Q: What does PBEsol+DMFT give for La₃CuNi in Cmcm, no. 63?
A: The electronic heat capacity coefficient γ is 17.460 mJ/(mol K²).

Q: What does r²SCAN give for Y4NiRh3 in Pmmm?
A: The energy above hull is 18 meV/atom, the cohesive energy is 5.41 eV/atom, the states at Fermi level is 0.54 per eV per atom, the unenhanced Sommerfeld coefficient is 10.24 mJ/(mol K²) and the density is 7.60 g/cm³.

Task: estimate the r²SCAN result for Rh₂GeSb in Pmn2₁, no. 31.
Answer: energy above hull 17 meV/atom, cohesive energy 4.88 eV/atom, states at Fermi level 0.15 per eV per atom, unenhanced Sommerfeld coefficient 1.44 mJ/(mol K²), density 9.83 g/cm³ and formation energy with spin-orbit coupling -0.546 eV/atom

Q: What does PBEsol+DMFT give for PdCo₂PtGe₂ in Amm2, no. 38 (at 3 GPa)?
A: The electronic heat capacity coefficient γ is 29.286 mJ/(mol K²).